DFT results

Task: estimate the r²SCAN result for Zn2SnS4 (I-42m).
Answer: elastic constant (C11) 58.1 GPa, elastic constant (C12) 29.4 GPa, elastic constant (C13) 34.4 GPa, elastic constant (C33) 68.8 GPa, elastic constant (C44) 36.1 GPa and elastic constant (C66) 34.4 GPa

Q: What does r2SCAN+U give for Ba3ZrV2O9 (C2)?
A: The elastic constant (C46) is -21.2 GPa.

Task: estimate the r2SCAN+rVV10 result for BN (Fmm2) (remark: elastically unstable).
Answer: elastic constant (C11) 920 GPa, elastic constant (C12) 3.6 GPa, elastic constant (C13) 201 GPa, elastic constant (C22) 37.3 GPa, elastic constant (C23) -7.1 GPa and elastic constant (C33) 926 GPa

Q: What does r²SCAN give for LaNiPO (P4/nmm)?
A: The elastic constant (C11) is 213 GPa, the elastic constant (C12) is 47.0 GPa, the elastic constant (C13) is 73.2 GPa, the elastic constant (C33) is 130 GPa, the elastic constant (C44) is 43.5 GPa and the elastic constant (C66) is 51.1 GPa.

Task: estimate the r2SCAN+rVV10 result for Cu3TeS (P21/m).
Answer: elastic constant (C55) 26.5 GPa, elastic constant (C66) 16.0 GPa, elastic constant (C15) -7.3 GPa and elastic constant (C25) -15.0 GPa

Task: estimate the r²SCAN result for TiCrMn2 (P4/mmm).
Answer: elastic constant (C11) 149 GPa, elastic constant (C12) 52.6 GPa, elastic constant (C13) 45.2 GPa, elastic constant (C33) 120 GPa, elastic constant (C44) 90.3 GPa and elastic constant (C66) 74.9 GPa

Task: estimate the r²SCAN result for Ba2Al2Si3 (C2/m).
Answer: elastic constant (C11) 102 GPa, elastic constant (C12) 19.3 GPa, elastic constant (C13) 24.9 GPa, elastic constant (C22) 83.6 GPa, elastic constant (C23) 34.9 GPa and elastic constant (C33) 84.1 GPa

Task: estimate the r²SCAN result for Ti4NbPd3 (P4/mmm).
Answer: elastic constant (C11) 184 GPa, elastic constant (C12) 166 GPa, elastic constant (C13) 98.1 GPa, elastic constant (C33) 256 GPa, elastic constant (C44) 44.8 GPa and elastic constant (C66) 76.0 GPa

Task: estimate the r2SCAN+U result for Mn2As2O7 (C2/m).
Answer: elastic constant (C11) 179 GPa, elastic constant (C12) 75.0 GPa, elastic constant (C13) 88.0 GPa, elastic constant (C22) 149 GPa, elastic constant (C23) 102 GPa and elastic constant (C33) 170 GPa

Q: What does r²SCAN give for LaCu2AsN (Cmcm)?
A: The elastic constant (C44) is 67.5 GPa, the elastic constant (C55) is 70.3 GPa and the elastic constant (C66) is 50.6 GPa.

Task: estimate the r2SCAN+rVV10 result for C3H5BrN2O (P21/c).
Answer: elastic constant (C44) 9.5 GPa, elastic constant (C55) 10.6 GPa, elastic constant (C66) 7.8 GPa, elastic constant (C15) -1.7 GPa, elastic constant (C25) 1.9 GPa and elastic constant (C35) -6.9 GPa

Task: estimate the r2SCAN+rVV10 result for Zn2P2S6 (R-3).
Answer: elastic constant (C15) -0.1 GPa

Task: estimate the r2SCAN+U result for MnMoF5 (C2/c) (remark: elastically unstable).
Answer: elastic constant (C44) 1.2 GPa, elastic constant (C55) 47.2 GPa, elastic constant (C66) 5.2 GPa, elastic constant (C15) 45.5 GPa, elastic constant (C25) -17.8 GPa and elastic constant (C35) -12.7 GPa

Q: What does r²SCAN give for Na2MoO4 (Fddd)?
A: The elastic constant (C11) is 66.6 GPa, the elastic constant (C12) is 18.0 GPa, the elastic constant (C13) is 29.3 GPa, the elastic constant (C22) is 61.6 GPa, the elastic constant (C23) is 8.4 GPa and the elastic constant (C33) is 118 GPa.

Task: estimate the r2SCAN+rVV10 and r2SCAN result for C14H20Cl2N2Na2O7S2 (C2).
Answer: elastic constant (C44) 8.2 GPa, elastic constant (C55) 13.2 GPa, elastic constant (C66) 6.7 GPa, elastic constant (C15) 0.9 GPa, elastic constant (C25) -0.6 GPa and elastic constant (C35) 5.6 GPa

Q: What does r²SCAN give for YMo2SbO9 (C2/c)?
A: The elastic constant (C46) is -0.3 GPa.